{"compound": "B₄Fe₄La", "space_group": "P4₂/n", "method": "DFT-r2SCAN", "net magnetization [μB/atom]": 0.00}
{"compound": "CoLa₂TeZn", "space_group": "P4/mmm", "method": "r2SCAN+rVV10", "formation energy per atom [eV atom⁻¹]": -0.75}
{"compound": "orthorhombic NiSi(001) on a cubic CaO(100) substrate", "method": "r2SCAN+rVV10", "remark": "this method failed a lab check: work of separation", "interface separation energy [J m⁻²]": 1.36}
{"compound": "Ba2CoGe2O7", "space_group": "P-421m", "method": "r2SCAN+U", "energy above the convex hull [meV atom⁻¹]": 0.0, "D_calc [g/cm3]": 5.00}
{"compound": "CuLi₂NbS₄", "space_group": "I4̄", "system": "(001) surface plane", "method": "DFT-r2SCAN", "surface energy per unit area [J m⁻²]": 0.32}
{"compound": "MgHgZn2S4", "space_group": "I-42m", "system": "F on S's site, in the growth that favours it most", "method": "r2SCAN with HSE06 band edges", "formation energy (charge +1, Fermi level at VBM) [eV]": 0.31, "formation energy (charge -1, Fermi level at VBM) [eV]": 4.13}
{"compound": "F₈K₂Re", "space_group": "Pnma", "method": "DFT-r2SCAN", "valence band effective density of states Nv at 300 K [cm^-3]": 1.5e+21, "splitting between the top valence band and the next same-spin band [eV]": 0.00, "energy separation between the spin-up and spin-down valence-band maxima [eV]": 2.14}
{"compound": "AgMgPtSr", "space_group": "R3m", "method": "DFT-r2SCAN", "imaginary part of the interband dielectric function at 0.5 eV": 45, "imaginary part of the interband dielectric function at 0.75 eV": 32, "imaginary part of the interband dielectric function at 1 eV": 35, "imaginary part of the interband dielectric function at 1.25 eV": 28, "imaginary part of the interband dielectric function at 1.5 eV": 15, "imaginary part of the interband dielectric function at 2 eV": 9.1}
{"compound": "beta-Li3PO4", "space_group": "Pmn21", "method": "DFT-r2SCAN", "hole mass along the a-axis [m₀]": 3.6, "effective mass of holes in the c direction [m₀]": 5.6, "hole eff. mass (b direction) [m₀]": 5.8}
{"compound": "O₇SnSrTa₂", "space_group": "I4̄m2", "method": "r2SCAN with spin–orbit coupling", "remark": "The undoped crystal's own electrons and holes change the coefficient by 10 μV/K or more up to 10¹⁸ per cm³ at 600 K and up to 10¹⁹ at 900 K, and the second set's often at heavier doping and lower temperature too. Those values, of which some even have their sign reversed, hang on the gap, and on giving electrons and holes the same relaxation time. r2SCAN usually makes a gap too narrow. HSE06 gives these bands a gap of 1.33 eV", "undoped Seebeck coefficient at 600 K in the density-of-states scattering model [μV/K]": -470, "undoped Seebeck coefficient at 900 K in the density-of-states scattering model [μV/K]": -315}
{"compound": "B₂C₂Sr", "space_group": "I4/mcm", "method": "DFT-r2SCAN", "lowest zone-center optical phonon frequency (negative if imaginary) [cm⁻¹]": 146.3, "CTE perpendicular to c at 300 K [10⁻⁶/K]": 0.489, "CTE ∥ c at 300 K [10⁻⁶/K]": 17.30}
{"compound": "RuSbS", "space_group": "P21/c", "method": "r2SCAN with spin–orbit coupling", "remark": "The undoped crystal's own electrons and holes change the coefficient by 10 μV/K or more up to 10¹⁹ per cm³ at 900 K, and the second set's often at heavier doping and lower temperature too. Those values hang on the gap, and on giving electrons and holes the same relaxation time. r2SCAN usually makes a gap too narrow. HSE06 gives these bands a gap of 1.49 eV", "600 K thermoelectric power (TEP) without doping [μV/K]": 213, "900 K thermoelectric power (TEP) without doping [μV/K]": 93}
{"compound": "Sr2YSbO6", "space_group": "R-3", "method": "DFT-r2SCAN", "DOS effective mass md* of the conduction band [m₀]": 0.43, "conduction-band effective DOS at 300 K [cm^-3]": 7.1e+18, "energy separation to the next conduction band [eV]": 1.45, "valence-band hole effective mass [m₀]": 3.2, "effective hole mass for density of states calculations [m₀]": 8.7, "valence band effective density of states Nv at 300 K [cm^-3]": 6.5e+20}
{"compound": "Ag₃W₅", "space_group": "C2/m", "method": "WC", "volume [Å³ per atom]": 16.2}
{"compound": "CaCd₃F₁₂Tl₄", "space_group": "Im3̄m", "method": "DFT-HSE06", "calculated electronic band gap Eg with SOC included [eV]": 5.21}
{"compound": "CuMn₂O₅Sr", "space_group": "P2/c", "method": "r2SCAN+U", "maximum magnetic moment on an individual atom [Bohr magnetons]": 3.29, "saturation magnetisation μ_0M_s [T]": 0.00, "E(lowest non-FM order) − E(FM) [meV per magnetic atom]": -33}
{"compound": "N₆Sr", "space_group": "Fddd", "method": "DFT-r2SCAN", "D_calc [g/cm3]": 2.73, "energy relative to competing phases [meV atom⁻¹]": 60, "cohesion energy [eV atom⁻¹]": 4.59, "lab value": "density = 2.73 g/cm³"}
{"compound": "AlIrSi", "space_group": "Pnma", "method": "DFT-HSE06", "calculated bandgap energy [eV]": 0.00}
{"compound": "AlC₂Ta₃ MAX phase", "system": "evaluated at temperature T = 600 K", "method": "DFT-r2SCAN", "median speed of the phonons responsible for heat conduction along the hardest heat-flow direction [km s⁻¹]": 2.1, "median lifetime of heat-carrying phonons along the direction of lowest thermal conductivity [ps]": 28}
{"compound": "Ga₂Mg₂Se₃Te₂", "space_group": "P3̄m1", "system": "fixed Mg₂Al₂Se₃Te₂ cell", "method": "B1WC", "calculated bandgap energy [eV]": 1.86}
{"compound": "I41/amd HfSiO4(100) on I41/amd ZrSiO4(100)", "method": "r2SCAN+rVV10", "interface separation energy [J m⁻²]": 2.67, "minimum distance across the interface d_min [Å]": 2.11, "interface dipole [eV]": 0.04}
{"compound": "K₄NpO₈Pu₃", "space_group": "R3̄m", "method": "r2SCAN+U", "energy above the convex hull [meV atom⁻¹]": 13, "D_calc [g/cm3]": 7.42}
{"compound": "Al₃As₇Ga₃In", "space_group": "R3m", "method": "TASK", "calculated maximum gap around the Fermi energy [eV]": 1.250, "calculated highest occupied to lowest unoccupied eigenvalue gap [eV]": 1.250}
{"compound": "trigonal CaMg₂N₂(0001)/orthorhombic RuAs₂(010) heterojunction", "method": "r2SCAN+rVV10 with HSE06 band edges", "valence band offset (CaMg₂N₂ relative to RuAs₂) [eV]": 0.47, "conduction band offset (CaMg₂N₂ relative to RuAs₂) [eV]": 2.77}
{"compound": "GaMnNiTi", "space_group": "F4̄3m", "method": "DFT-HSE06", "calculated bandgap energy [eV]": 0.00}
{"compound": "CaPd₂SbSn", "space_group": "P4/nmm", "method": "DFT-r2SCAN", "total DOS at the Fermi energy calculated with SOC [per eV per atom]": 0.48}
{"compound": "K2Mg3AcF12", "space_group": "R-3m", "method": "DFT-r2SCAN", "formation energy per atom [eV atom⁻¹]": -3.55}
{"compound": "LaMoN₂O", "space_group": "P2₁/c", "method": "DFT-r2SCAN", "second-order elastic constant C46 [GPa]": -0.3}
{"compound": "Cs₃H₆KRb₂", "space_group": "C2/m", "method": "r2SCAN+rVV10", "mh* at 25° from [101̄] [m₀]": 0.69, "hole eff. mass (b direction) [m₀]": 1.1, "mh* at 16° from [101] [m₀]": 1.3}
{"compound": "CuAu-ordered CuInS₂", "system": "biaxially strained by +1.5% in the (110) plane", "method": "DFT-PBEsol", "lowest zone-center optical phonon frequency (negative if imaginary) [cm⁻¹]": 65.56}
{"compound": "Ca4Pt3Cu", "space_group": "Pmm2", "method": "DFT-r2SCAN", "Ca 3d contribution to N(EF) in states per eV per Ca atom": 0.17, "Pt 5d contribution to N(EF) in states per eV per Pt atom": 0.089, "Cu 3d contribution to N(EF) in states per eV per Cu atom": 0.036}
{"compound": "BaSi(PO4)2", "space_group": "C2/m", "system": "As on Si's site", "method": "DD-RSH-CAM", "(1+/1-) thermodynamic transition level above the valence band edge [eV]": 5.61, "(1+/1-) thermodynamic transition level below the conduction band edge [eV]": 4.29, "(1-/2-) thermodynamic transition level above the valence band edge [eV]": 7.73, "(1-/2-) thermodynamic transition level below the conduction band edge [eV]": 2.17, "(2-/3-) thermodynamic transition level above the valence band edge [eV]": 7.76, "(2-/3-) thermodynamic transition level below the conduction band edge [eV]": 2.14}